Calculated properties

formula; space group; case; method; longest distance from I to its first shell of neighbours [Å]; mean transverse strain [%]
Sr4GeTeI2; P2/m, monoclinic; uniaxial strain ∥ [100]: -1.5%; r2SCAN meta-GGA; 3.731; 0.389